yttrium digermanate (P-1, No. 2)
functional: r2SCAN
dNN(Ge–O): 1.72 Å
dNN(Y–O): 2.17 Å

Ca1 Cu1 La2 (Cmcm, No. 63)
functional: r2SCAN
dNN(La–Cu): 2.88 Å
dNN(Ca–Cu): 3.08 Å

K2Fe(HPO4)(H2PO4)F2 (P21)
functional: r2SCAN+U
dNN(H–O): 0.99 Å
dNN(P–O): 1.51 Å
dNN(H–F): 1.61 Å
dNN(Fe–F): 1.95 Å
dNN(K–O): 2.70 Å

Br1 O5 Rb11 (C2/m, No. 12)
functional: r2SCAN+rVV10
dNN(Rb–O): 2.58 Å
dNN(Rb–Br): 3.56 Å